Q: What does r²SCAN+rVV10 give for C20H10N4O4 [Cmce]?
A: The mean C Bader volume is 9.4 Å³, the mean H Bader volume is 6.1 Å³, the mean O Bader volume is 16.8 Å³ and the mean N Bader volume is 13.7 Å³.

Task: estimate the PET-OMAD-S (machine-learned potential) result for tetragonal lanthanum copper indium germanide LaCu2InGe [P4/nmm, #129].
Answer: enthalpy of formation -0.49 eV per atom

Q: What does r²SCAN+rVV10 give for C14H20O6 [P-1]?
A: The shear modulus μ is 4.6 GPa, the modulus of elasticity is 12.2 GPa, the Poisson's ratio is 0.32, the ρ_calc is 1.34 g/cm3, the bulk modulus B is 11.3 GPa and the universal anisotropy is 3.2.

Q: What does r2SCAN give for trigonal manganese iron silicide MnFeSi [P3m1, #156]?
A: The optical absorption per unit volume of a small spherical particle in water between 400 and 700 nm is 8.9 μm²/μm³ and the optical absorption per unit volume of a small spherical particle in water between 700 and 1350 nm is 3.2 μm²/μm³.

Task: estimate the r²SCAN+SOC result for monoclinic sodium magnesium zirconium selenide Na2MgZr2Se6 [C2/m, #12].
Answer: hole-band spin splitting 0.00 meV, VB spin-splitting coefficient α 0.00 eV Å, spin splitting of the conduction band 0.00 meV and CB spin-splitting coefficient α 0.00 eV Å

Task: estimate the r2SCAN result for cubic Mg-Zr-Ir-Pd compound MgZrIrPd [F-43m, #216].
Answer: density of states at the Fermi energy 0.51 per eV per atom

Q: What does rev-vdW-DF2 give for tetragonal P4Se4 [I-42m, #121]?
A: The calculated minimum direct energy gap is 1.05 eV.

Q: What does HSE06+SOC give for electrons in the conduction band of wurtzite BeS [P63mc, #186]?
A: The Seebeck coefficient S at T = 300 K and doping concentration 1e+18 cm⁻³ is -440 μV K⁻¹, the Seebeck coefficient S at T = 300 K and doping concentration 1e+19 cm⁻³ is -247 μV K⁻¹, the Seebeck coefficient S at T = 300 K and doping concentration 1e+20 cm⁻³ is -88 μV K⁻¹ and the Seebeck coefficient S at T = 300 K and doping concentration 1e+21 cm⁻³ is -63 μV K⁻¹.

Experiment gives unstrained VO2 (low-temperature phase, P21/c) a highest zone-centre phonon of 710 cm⁻¹ (infrared-active, E perpendicular to a_m, infrared spectroscopy).
Q: What does PBEsol give for paramontroseite VO2 (+2.4% biaxial strain in the (010) plane) (remark: without LO-TO splitting)?
A: The highest-frequency Γ mode without LO–TO splitting is 622 cm-1.

Q: What does r²SCAN+rVV10 give for trigonal W2MoTe2Se4 [P3m1, #156]?
A: The NN W–Se separation is 2.55 angstrom and the NN Mo–Te separation is 2.69 angstrom.

Task: estimate the MACE-MPA-0 (machine-learned potential) result for orthorhombic Mn-Ni compound Mn7Ni [Pmmm, #47].
Answer: volume 11.4 A^3/atom

Q: What does r2SCAN give for SrPa2N4 [Cmcm]?
A: The Pa 6d orbital occupancy per atom is 2.0, the centre of gravity of the occupied Pa 6d states with respect to the top of the valence band is -2.76 eV, the Pa 5f orbital occupancy per atom is 1.6, the centre of gravity of the occupied Pa 5f states with respect to the top of the valence band is -1.52 eV, the N 2p orbital occupancy per atom is 3.9 and the centre of gravity of the occupied N 2p states with respect to the top of the valence band is -1.94 eV.